We ran r2SCAN+rVV10 on Pb2P2Se6 (P21/c, No. 14) and found that its bulk modulus B is 36 GPa.
When NbV2Zn3 (C2/m, No. 12) is calculated with GGA-PBEsol, the bulk modulus B is 159 GPa.
When Ag2S (Cmcm, No. 63) is calculated with r²SCAN, the bulk modulus B is 35 GPa.
We ran r²SCAN on Hf2AlSi2 (Immm, No. 71) and found that its bulk modulus B is 148 GPa.